Calculated properties

CdMg2SeS2 in Cmc2_1, absolute temperature 300 K
functional: r2SCAN+rVV10
upper cut-off frequency enclosing 50% of the integrated spectral thermal conductivity κ(ω) for 100 nm grains: 61 cm-1
upper cut-off frequency enclosing 90% of the integrated spectral thermal conductivity κ(ω) for 100 nm grains: 188 cm-1

LiBC in P6_3/mmc, absolute temperature 600 K
functional: DFT (r2SCAN)
upper cut-off frequency enclosing 50% of the integrated spectral thermal conductivity κ(ω) for 100 nm grains: 528 cm-1
upper cut-off frequency enclosing 90% of the integrated spectral thermal conductivity κ(ω) for 100 nm grains: 915 cm-1

Ga2TeS2 in Cc, absolute temperature 300 K
functional: r2SCAN+rVV10
upper cut-off frequency enclosing 50% of the integrated spectral thermal conductivity κ(ω) for 100 nm grains: 44 cm-1
upper cut-off frequency enclosing 90% of the integrated spectral thermal conductivity κ(ω) for 100 nm grains: 87 cm-1

Re2GdBa3O9 in P6_3/mmc, absolute temperature 300 K
functional: DFT (r2SCAN)
upper cut-off frequency enclosing 50% of the integrated spectral thermal conductivity κ(ω) for 100 nm grains: 56 cm-1
upper cut-off frequency enclosing 90% of the integrated spectral thermal conductivity κ(ω) for 100 nm grains: 258 cm-1

InFeBa2O5 in Imma, absolute temperature 300 K
functional: r2SCAN+U
upper cut-off frequency enclosing 50% of the integrated spectral thermal conductivity κ(ω) for 100 nm grains: 73 cm-1
upper cut-off frequency enclosing 90% of the integrated spectral thermal conductivity κ(ω) for 100 nm grains: 341 cm-1

Al2Te2Se in Imm2, at 600 K
functional: r2SCAN+rVV10
upper cut-off frequency enclosing 50% of the integrated spectral thermal conductivity κ(ω) for 100 nm grains: 49 cm-1
upper cut-off frequency enclosing 90% of the integrated spectral thermal conductivity κ(ω) for 100 nm grains: 99 cm-1

Th3N4 in R-3m, absolute temperature 300 K
functional: DFT (r2SCAN)
upper cut-off frequency enclosing 50% of the integrated spectral thermal conductivity κ(ω) for 100 nm grains: 69 cm-1
upper cut-off frequency enclosing 90% of the integrated spectral thermal conductivity κ(ω) for 100 nm grains: 321 cm-1

In2TeO6 in P321, absolute temperature 300 K
functional: DFT (r2SCAN)
upper cut-off frequency enclosing 50% of the integrated spectral thermal conductivity κ(ω) for 100 nm grains: 69 cm-1
upper cut-off frequency enclosing 90% of the integrated spectral thermal conductivity κ(ω) for 100 nm grains: 174 cm-1

MoIn2Ba3O9 in Immm, absolute temperature 300 K
functional: DFT (r2SCAN)
upper cut-off frequency enclosing 50% of the integrated spectral thermal conductivity κ(ω) for 100 nm grains: 74 cm-1
upper cut-off frequency enclosing 90% of the integrated spectral thermal conductivity κ(ω) for 100 nm grains: 233 cm-1

La2OSeF2 in P6_3/m, absolute temperature 600 K
functional: DFT (r2SCAN)
upper cut-off frequency enclosing 50% of the integrated spectral thermal conductivity κ(ω) for 100 nm grains: 59 cm-1
upper cut-off frequency enclosing 90% of the integrated spectral thermal conductivity κ(ω) for 100 nm grains: 137 cm-1

InBiSe2 in R3m, absolute temperature 300 K
functional: r2SCAN+rVV10
upper cut-off frequency enclosing 50% of the integrated spectral thermal conductivity κ(ω) for 100 nm grains: 33 cm-1
upper cut-off frequency enclosing 90% of the integrated spectral thermal conductivity κ(ω) for 100 nm grains: 97 cm-1

La2AgP2O in C2/m, at 300 K
functional: DFT (r2SCAN)
upper cut-off frequency enclosing 50% of the integrated spectral thermal conductivity κ(ω) for 100 nm grains: 59 cm-1
upper cut-off frequency enclosing 90% of the integrated spectral thermal conductivity κ(ω) for 100 nm grains: 167 cm-1